Computed values

r²SCAN+rVV10 and r²SCAN gives Ba2ScGaTe5 (space group Cmc21) a maximum e31,f of 0.39 C/m2 and a maximum energy harvesting figure of merit of 1.1 GPa.